Calculated properties

## NaInS₂ (#164)
WC results
elastic stiffness constant C13: 19.66 GPa
elastic stiffness constant C33: 87.40 GPa
elastic stiffness constant C44: 19.47 GPa
ν_VRH: 0.271
longitudinal sound velocity v_l (polycrystalline): 4.640 km/s
speed of sound (shear waves, polycrystal): 2.601 km/s

## Sc₅Ir₆Al (#71)
r²SCAN+SOC results
enthalpy of formation: -1.09 eV per atom

## tetragonal silicon(IV) sulfide (#122), Re atom occupying a Si lattice site, 1 in 8
PBEsol+SOC results
net magnetic moment of the simulation cell (spin only): 0.950 μB
largest local magnetic moment (spin contribution): 0.548 μB
magnitude of the largest atomic orbital magnetic moment: 0.011 μB

## Ag₃F₄ (#122)
r2SCAN results
enthalpy of formation: -1.24 eV per atom

## Hf₂Ir₃Al₉ (#63)
r2SCAN results
(V_xx − V_yy)/V_zz at the Hf site: 0.24

## ZnIn₃Ga₃Ge₂ (#189)
r2SCAN results
first-neighbor distance r(Ga–Ge): 2.73 Å
first-neighbor distance r(Zn–Ga): 2.76 Å
first-neighbor distance r(Zn–In): 2.85 Å

## La2Fe3Co (R-3m)
r2SCAN results
modulus of rigidity: 28.0 GPa
Young's modulus of elasticity: 75.5 GPa
Poisson coefficient: 0.35
mass per unit volume: 7.87 g/cm3
bulk modulus −V(∂P/∂V): 81.5 GPa
universal anisotropic index: 0.05

## ordered In₀.₇₅Al₀.₂₅As₀.₇₅Sb₀.₂₅ (#160)
vdW-DF2 results
calculated band gap E_g: 0.00 eV

## α-calcium pentafluoroaluminate (#15)
r2SCAN results
elastic constant C11: 203 GPa
elastic constant C12: 25.4 GPa
elastic constant C13: 64.4 GPa
elastic constant C22: 153 GPa
elastic constant C23: 55.0 GPa
elastic constant C33: 132 GPa

## ordered CuIn₀.₅Al₀.₅Se₂(102) (#82), outermost layer Se, subsurface Cu₂InAlSe₂, from the bulk band edges
r2SCAN results
E_vac − E_CBM: 4.54 eV

## defect chalcopyrite ZnGa2S4 (I-4), Zn on Ga's site, site 2b at 0 0 0.5
r²SCAN with HSE06 band edges results
remark: further charges may be stable
number of unpaired electrons per defect of charge 0: 1
number of unpaired electrons per defect of charge -1: 0.00

## CdZn₂S₃ (#119), -1.5% biaxial strain in the (001) plane
PET-MAD-S 1.6 (machine-learned potential) results
strain energy: 2.228 meV per atom
avg. in-plane stress (+ = tension): -1.132 GPa

## La3Ga2AlCr2O12 (P1)
Boltzmann equation in r²SCAN results
Wigner coherence term as a fraction of the total lattice thermal conductivity at 300 K (r2SCAN, Boltzmann transport): 14.67 %
average relative linewidth ⟨Γ/ω⟩ at 300 K from the r2SCAN phonon Boltzmann equation: 2.35 %

## MnPt₇ (#139), +2.25% uniaxial strain along [001]
PBEsol results
mass per unit volume: 19.79 g/cm3
mean transverse normal strain: -0.815 %

## Ba₂CaAg₃Sb₄ (#115)
r²SCAN+rVV10 results
Im ε_inter at ħω = 3 eV: 14
Im ε_inter at ħω = 5 eV: 6.1

## MgFeGe₂O₆ (#15)
r²SCAN+U results
mass per unit volume: 4.76 g/cm3
decomposition energy (negative if stable): -1 meV per atom